DFT results

With PET-MAD, harmonic, on a structure that the potential relaxed and DFT didn't, we obtain for ordered Sc0.75In0.25N (space group P4/nmm) an edge ratio ν_high/ν_low of the lowest-lying vibrational band gap predicted by an ML potential (1 for a gapless spectrum) of 1, a zero-point vibrational energy (ZPVE) from a machine-learning interatomic potential of 65.4 meV/atom and a S_vib (298 K, MLIP) of 34.8 J/(mol K).
Calculations on Mn3Co8Si5 (space group Pm-3m) with a learned potential, harmonic, on a structure that the potential relaxed and DFT didn't yield an edge ratio ν_high/ν_low of the lowest-lying vibrational band gap predicted by an ML potential (1 for a gapless spectrum) of 1, a zero-point vibrational energy (ZPVE) from a machine-learning interatomic potential of 46.6 meV/atom and a S_vib (298 K, MLIP) of 370 J/(mol K).
Calculations on BaCoInO4 (space group C2/c) with PET-OMat, harmonic, on a structure that the potential relaxed and DFT didn't yield an edge ratio ν_high/ν_low of the lowest-lying vibrational band gap predicted by an ML potential (1 for a gapless spectrum) of 1, a zero-point vibrational energy (ZPVE) from a machine-learning interatomic potential of 49.9 meV/atom and a S_vib (298 K, MLIP) of 183.4 J/(mol K).
Calculations on AlVO4 (space group C2/m) with a learned potential, harmonic, on a structure that the potential relaxed and DFT didn't yield an edge ratio ν_high/ν_low of the lowest-lying vibrational band gap predicted by an ML potential (1 for a gapless spectrum) of 1, a zero-point vibrational energy (ZPVE) from a machine-learning interatomic potential of 86.0 meV/atom and a S_vib (298 K, MLIP) of 82.2 J/(mol K).
Calculations on Ca48SnGe7O64 (space group Fm-3m) with a learned potential, harmonic, on a structure that the potential relaxed and DFT didn't yield an edge ratio ν_high/ν_low of the lowest-lying vibrational band gap predicted by an ML potential (1 for a gapless spectrum) of 1, a zero-point vibrational energy (ZPVE) from a machine-learning interatomic potential of 61.5 meV/atom and a S_vib (298 K, MLIP) of 2172 J/(mol K).
With PET-OMat, harmonic, on a structure that the potential relaxed and DFT didn't, we obtain for CuAuO(SeO3) (space group P-1) an edge ratio ν_high/ν_low of the lowest-lying vibrational band gap predicted by an ML potential (1 for a gapless spectrum) of 1.05, a zero-point vibrational energy (ZPVE) from a machine-learning interatomic potential of 56.5 meV/atom and a S_vib (298 K, MLIP) of 180.6 J/(mol K).
Calculations on NaPd3Hg4Tl (space group P6/mmm) (element: Na) with a learned potential, harmonic, on a structure that the potential relaxed and DFT didn't yield an edge ratio ν_high/ν_low of the lowest-lying vibrational band gap predicted by an ML potential (1 for a gapless spectrum) of 1, a zero-point vibrational energy (ZPVE) from a machine-learning interatomic potential of 17.8 meV/atom, a S_vib (298 K, MLIP) of 439.2 J/(mol K), a Na-projected average phonon frequency ⟨ω⟩ (ML potential) of 89 1/cm and a √⟨u²⟩ per Cartesian direction for Na at T = 298 K (machine-learned force field) of 0.228 angstrom.
With PET-MAD, harmonic, on a structure that the potential relaxed and DFT didn't, we obtain for LuAl3O6 (space group C2/c) an edge ratio ν_high/ν_low of the lowest-lying vibrational band gap predicted by an ML potential (1 for a gapless spectrum) of 1.03, a zero-point vibrational energy (ZPVE) from a machine-learning interatomic potential of 82.4 meV/atom and a S_vib (298 K, MLIP) of 151 J/(mol K).